Computed values

Crystal & Symmetry & System & Theory & Remark & Result \\
\hline
La6N5F & C2/m & - & r2SCAN meta-GGA & - & interband ε2 (3 eV) 2.9; interband ε2 (5 eV) 6.7 \\
orthorhombic Mg6Pt2Ga & Immm & - & r2SCAN meta-GGA & - & plasma frequency 4.19 eV; rms Fermi velocity 5.75 ×10⁵ m/s; resistivity times mean free path 17.4 ×10⁻¹⁶ Ω m²; lowest plasma frequency 3.68 eV; highest plasma frequency 4.67 eV; resistivity times mean free path along best axis 14.3 ×10⁻¹⁶ Ω m² \\
Sc4RuAl3 & Im-3m & - & r2SCAN meta-GGA & - & bulk modulus 100 GPa \\
tetragonal ZrH2(101) deposited on orthorhombic BaPdS2(010) & - & - & r2SCAN+rVV10 with HSE06 band edges & this method failed a lab check: a barrier's change between two metals on one substrate & electron barrier 0.11 eV; hole barrier 1.09 eV \\
Ag(111)/Hf-terminated SrHfO3(010) (orthorhombic perovskite structure) & - & - & r2SCAN+rVV10 with HSE06 band edges & - & electron barrier 2.58 eV \\
cubic AuAs2 & Pa-3 & - & r2SCAN meta-GGA & - & reflectance (450 nm) 57 %; reflectance (550 nm) 59 %; reflectance (633 nm) 56 %; reflectance (650 nm) 55 % \\
BaSr2As2 & P-3m1 & Ba on Sr's site, in the growth that favours it most & r2SCAN+rVV10 with HSE06 band edges & - & formation energy with Fermi level in mid gap 0.28 eV \\
NaVSi2O6 & C2/c & - & r2SCAN+D4 & in its own antiferromagnetic order & net moment 0.00 μB per atom \\
rock-salt CaSe & Fm-3m & - & DFT (PBE) & - & elastic constant C33 105 GPa; elastic constant C44 26.9 GPa; elastic constant C66 26.9 GPa \\
Ag2ZnO4 & I41/a & holes & r2SCAN+SOC & The undoped crystal's own electrons and holes change the coefficient by 10 μV/K or more up to 10¹⁹ per cm³ at 900 K, and the second set's often at heavier doping and lower temperature too. Those values, of which some even have their sign reversed, hang on the gap, and on giving electrons and holes the same relaxation time. r2SCAN usually makes a gap too narrow. HSE06 gives these bands a gap of 2.18 eV & highest power factor over relaxation time (300 K) 22 ×10¹⁰ W/(m K² s); highest power factor over relaxation time (600 K) 27 ×10¹⁰ W/(m K² s); highest power factor over relaxation time (900 K) 27 ×10¹⁰ W/(m K² s) \\
orthorhombic KSbF4 & Pmmn & - & HSE06 hybrid DFT & - & calculated band gap 5.69 eV \\
C16H21NO2 & P21 & - & r2SCAN+rVV10 & - & distance to the next valence band 0.00 eV \\
monoclinic Mn4As3 & C2/m & (20-1) face, terminated by Mn over As & r2SCAN meta-GGA & - & work function 4.61 eV \\
Ba2Mg(BO3)2 & R-3m & holes & HSE06+SOC & - & Seebeck coefficient at 600 K (doping 1e+18 per cm³) 667 μV/K; Seebeck coefficient at 600 K (doping 1e+19 per cm³) 469 μV/K; Seebeck coefficient at 600 K (doping 1e+20 per cm³) 275 μV/K; Seebeck coefficient at 600 K (doping 1e+21 per cm³) 113 μV/K \\
LiGaVO4 & C2/m & - & r2SCAN+U & - & field gradient Vzz (Li) -0.024 ×10²¹ V/m²; field gradient's asymmetry (Li) 0.42; quadrupole coupling size (Li) 0.023 MHz; highest NQR line (Li) 0.012 MHz; field gradient Vzz (Ga) -4.99 ×10²¹ V/m²; field gradient's asymmetry (Ga) 0.41 \\
ThRu2 & Fd-3m & - & r2SCAN meta-GGA & - & plasma frequency 2.55 eV; rms Fermi velocity 2.02 ×10⁵ m/s; resistivity times mean free path 17.8 ×10⁻¹⁶ Ω m²; spin polarisation of current -1 % \\
orthorhombic TaTiC2 & Pmmn & - & DFT (PBEsol) & - & energy of formation -0.86 eV per atom \\
rhombohedral NaSr3Be3(BO3)3F4 & R3m & - & r2SCAN meta-GGA & - & quadrupole coupling size (Sr) 16.3 MHz; highest NQR line (Sr) 2.63 MHz; field gradient Vzz (Be) 0.77 ×10²¹ V/m²; field gradient's asymmetry (Be) 0.01; quadrupole coupling size (Be) 0.991 MHz; highest NQR line (Be) 0.496 MHz \\
orthorhombic Sb2Se3(100) covered by orthorhombic SrN6(011) & - & - & r2SCAN+rVV10 & - & work of separation 0.25 J/m²; shortest distance across 3.24 Å; interface dipole 0.13 eV \\
SnAs4Te7 & P-3m1 & holes & HSE06+SOC & - & Seebeck coefficient at 300 K (doping 1e+18 per cm³) 252 μV/K; Seebeck coefficient at 300 K (doping 1e+19 per cm³) 314 μV/K; Seebeck coefficient at 300 K (doping 1e+20 per cm³) 138 μV/K \\
tetragonal ordered Ba0.25Sr0.25Ca0.5F2 & I4/mmm & - & HSE06 hybrid DFT & - & calculated least direct gap 8.83 eV \\
GaAl3AsSb3 & Amm2 & at 4 GPa & r2SCAN meta-GGA & - & calculated band gap 0.32 eV \\
amorphous In43Ge30Zn27 oxide & - & - & r2SCAN+rVV10 & a learned potential made the glass & density 5.891 g/cm³; Young's modulus 95.0 GPa; mean coordination of the cations 4.98; mean bond length 2.022 Å; formation energy -1.73 eV/atom \\
Ca2Rh3Al9 & Cmcm & - & r2SCAN meta-GGA & - & field gradient Vzz (Ca) -0.51 ×10²¹ V/m²; field gradient's asymmetry (Ca) 0.91; quadrupole coupling size (Ca) 0.506 MHz; highest NQR line (Ca) 0.099 MHz \\